| formula | symmetry | case | functional | remark | result |
|---|---|---|---|---|---|
| Y2Ru5Al9 | I4/mmm, #139 | - | DFT (r2SCAN) | - | bare conduction-electron plasma energy Ep 2.12 eV; unscreened plasma energy (minimum over polarisation directions) 2.03 eV; lowest plasmon excitation energy 18.05 eV; solar absorptance of an opaque sample 51 %; visible light transmittance of a 10 nm film 25 %; width of the hyperbolic region 0.00 eV |
| Ba2ZrTiO6 | Fm-3m, #225 | valence-band holes | HSE06+SOC | - | 600 K Seebeck coefficient when doped to 1e+18 carriers per cubic centimeter 814 uV/K; 600 K Seebeck coefficient when doped to 1e+19 carriers per cubic centimeter 616 uV/K; 600 K Seebeck coefficient when doped to 1e+20 carriers per cubic centimeter 417 uV/K; 600 K Seebeck coefficient when doped to 1e+21 carriers per cubic centimeter 222 uV/K |
| Ge4Si3 | I-4m2 | neutral Ge vacancy (site 5 of 5), 70-atom cell | hybrid DFT (HSE06) | - | calculated occupied-unoccupied gap 0.109 eV |
| CuZn2AlSe4 | I-42m, #121 | Mg substitutional on Al, in the growth that favours it most | r2SCAN with HSE06 band edges | - | formation energy for EF in the middle of the band gap 0.14 eV |
| YCuOSe | P4/nmm, #129 | electrons as charge carriers | r2SCAN+SOC | - | 600 K Seebeck coefficient when doped to 1e+18 carriers per cubic centimeter -431 uV/K; 600 K Seebeck coefficient when doped to 1e+19 carriers per cubic centimeter -239 uV/K; 600 K Seebeck coefficient when doped to 1e+20 carriers per cubic centimeter -93 uV/K |
| La3Zn2In2 | C2/m, #12 | - | DFT (r2SCAN) | - | θCW 78 K |
| CeAgPa2O8 | F222 | - | hybrid DFT (HSE06) | - | maximum absolute local magnetic moment on Ag (atomic-sphere integration) 0.50 μB; maximum absolute local magnetic moment on O (atomic-sphere integration) 0.12 μB |
| Ag6AuZn | Amm2, #38 | - | DFT (r2SCAN) | - | cell volume per atom 16.9 Å^3/atom |
| VMo3N4 | P-6m2, #187 | +3.6% shear strain between [0001] and [1-100] | SOGGA11 | - | near-Fermi-level density of states (DOS, window half-width ≈ 0.2 eV) 0.370 states/eV per atom |
| MgAg2Zn2Ga2 | C2/m, #12 | - | DFT (r2SCAN) | - | cell volume per atom 16.7 Å^3/atom |
| Cu4OF6 | P1, #1 | - | DFT (r2SCAN) | - | magnetization 0.094 T |
| FeN (iron mononitride) | I4/mmm, #139 | - | WC | doubtful: it includes the strain energy of another functional's geometry | E_f -0.12 eV per atom |
| (0001)-oriented V2Cd2C surface | P-3m1, #164 | slab: large | the study of adsorption in HSE06+D4 (starting from r2SCAN's structures) | - | energy change on oxygen adsorption using the HSE06 hybrid functional with Grimme's D4 dispersion 1.68 eV |
| TaPt2Zn2 | Cmmm, #65 | - | DFT (r2SCAN) | - | Ta-site Vzz 8.74 ×10²¹ V/m²; absolute value of the nuclear quadrupole coupling constant of tantalum 670 MHz; highest pure quadrupole resonance frequency of tantalum 143 MHz; Zn-site Vzz 3.40 ×10²¹ V/m²; EFG asymmetry (Zn) 0.53 |
| Sr3Mg2Sn4 | C2/m | - | DFT (r2SCAN) | - | interband part of Im ε(ω) at a photon energy of 0.5 eV 6.7; interband part of Im ε(ω) at a photon energy of 0.75 eV 7.0; interband part of Im ε(ω) at a photon energy of 1 eV 9.3; interband part of Im ε(ω) at a photon energy of 1.25 eV 10; interband part of Im ε(ω) at a photon energy of 1.5 eV 14; interband part of Im ε(ω) at a photon energy of 2 eV 22 |
| InNbO4 (indium niobate) | C2/m, #12 | N substitutional on O, site 4i at 0.25 0 0.65 | r2SCAN with HSE06 band edges | - | zero-phonon line energy E_ZPL for capture of an electron by the defect with charge 0 3.40 eV; relaxation energy E_rel (electron capture, initial charge 0) 1.10 eV; mean phonon energy Eph for capture of an electron by the 0 charge state 55 meV; lower bound on the HR factor for electron capture at charge 0 19.9; classical barrier height Eb for radiationless electron capture at defect charge 0 1.21 eV; luminescence band maximum for radiative capture of an electron by the defect with charge 0 2.30 eV |
| C7Cl5N | Pc | - | HISS | - | calculated Eg (direct) 4.391 eV |
| CrFeIr2 | Pmmm, #47 | - | PBEsol+DMFT | - | largest long-lived d-shell local moment in the paramagnetic state 1.346 μB; largest instantaneous d-shell magnetic moment 2.198 μB; quasiparticle mass renormalisation 2.120 |
| C24H20BNa (sodium tetraphenylborate) | I-42m, #121 | - | r2SCAN+rVV10 | - | average electron effective mass 3.10 m_0 |
| Ni3AuGa2 | P4/mmm, #123 | - | DFT (r2SCAN) | - | calculated bandgap energy 0.00 eV |
| (01-12)-oriented CuGeAsTe surface | R3m, #160 | top layer AsTe, then CuGe | r2SCAN+rVV10 | - | work function Φ 5.48 eV |
| (20-1)-oriented BiIn2GaS6 surface | P21/m, #11 | top layer S, then BiS, from the bulk band edges | hybrid DFT (HSE06) | - | surface electron affinity χ 3.87 eV |
| Mg2Ga2Se4S | P-3m1, #164 | - | HSE06+D3 | - | cell volume per atom 21.6 Å^3/atom |
| La2MgPtSe5 | P21 | - | r2SCAN+rVV10 | - | E_f -1.68 eV per atom |
| Zr3O3N2 | Cm, #8 | valence-band holes | r2SCAN+SOC | - | maximum S²σ/τ at 300 K 26 ×10¹⁰ W/(m K² s); maximum S²σ/τ at 600 K 39 ×10¹⁰ W/(m K² s); maximum S²σ/τ at 900 K 47 ×10¹⁰ W/(m K² s) |
| MoIrZn2 | P4mm | 193Ir Mössbauer spectrum | DFT (r2SCAN) | - | Ir Mössbauer isomer shift with respect to iridium metal 0.42 mm/s |
| AgCrP2S6 (silver chromium thiophosphate) | P2/c, #13 | +2.4% uniaxial strain along [001], other dimensions held | rev-vdW-DF2 | not the ground state | net magnetic moment μ 0.30 μB per atom |
| SrRhRuO6 | P312 | - | DFT (r2SCAN) | - | energy above the convex hull 28 meV per atom; atomisation energy per atom 4.89 eV per atom; density 5.22 g/cc |
| C10H2Cl2O2S2 | P21/c, #14 | at 2 GPa | r2SCAN+D3(BJ) | without LO-TO splitting | top zone-centre optical mode 3266 cm^-1 |
| Pb2NbIrO6 | P4/mmm, #123 | P4/mmm order with 33% unlike pairs | DFT (LDA) | - | calculated bandgap energy 0.00 eV |
| ZnS (zinc sulfide) | P3m1, #156 | at 300 K | DFT (r2SCAN) | - | phonon frequency below which 50% of the heat is carried 48 cm^-1; phonon frequency below which 90% of the heat is carried 104 cm^-1 |
| (10-13)-oriented beta′-Mg9Si5 surface | - | - | DFT (r2SCAN) | - | surface energy 0.92 J m-2 |